crystal & symmetry & theory & remark & result \\
\hline
Mn$_2$NF & R$\bar{3}$m, rhombohedral & revPBE & not the ground state & total magnetic moment 4.09 μB per formula unit \\
FeCo$_3$ & Pmmm, orthorhombic & DFT-PBE & another spin order may be lower & net moment per formula unit 7.23 μB \\
Fe$_7$Ni & Pmmm, orthorhombic & r2SCAN+rVV10 & another spin order may be lower & total magnetic moment 19.80 μB per formula unit \\
BaPb$_2$Cl$_6$ & P$\bar{6}$2c, hexagonal & r2SCAN+rVV10 & - & net moment per formula unit 0.00 μB \\
Mg$_2$GeP$_2$Se & I$\bar{4}$m2, tetragonal & r2SCAN+rVV10 & - & total magnetic moment per formula unit 0.00 Bohr magnetons \\
Co$_3$TeO$_8$ & P6$_3$mc, hexagonal & r2SCAN+U & - & net moment 1.00 μB/formula unit \\
FeN$_4$ & P$\bar{1}$, triclinic & DFT-PBEsol & - & total magnetic moment 0.11 μB per formula unit \\
Ir2O3 & Pmn21 & DFT (r2SCAN) & - & total magnetic moment 0.00 μB per formula unit \\
MnPtCu$_2$ & I4/mmm, tetragonal & DFT-PBEsol & - & total magnetic moment per formula unit 4.04 μB \\
UB$_2$ & P6/mmm, hexagonal & r2SCAN+D4 & - & magnetic moment per formula unit 1.17 μB \\
Pb8Zr4Ti3GeO24 & I4mm & r2SCANh & - & total magnetic moment 0.00 μB per formula unit \\
Ca$_{23}$Hf$_4$GeO$_{32}$ & Cm, monoclinic & r2SCAN0 & - & total spin moment 0.00 μB/formula unit \\
BaSeF & C2/m, monoclinic & r2SCAN+rVV10 & - & total magnetic moment per formula unit 0.00 μB \\
MgPt$_3$Ga$_3$ & R$\bar{3}$, rhombohedral & DFT (r2SCAN) & - & magnetic moment 0.00 μB per formula unit \\
Sr$_2$LaFeO$_6$ & Fm$\bar{3}$m, cubic & DFT-PBEsol & not the ground state & total magnetic moment per formula unit 3.0 Bohr magnetons \\
Mn$_2$IrCo$_2$PtAl$_2$ & P$\bar{4}$m2, tetragonal & DFT-PBEsol & - & total moment μ$_{tot}$ 9.00 μB per formula unit \\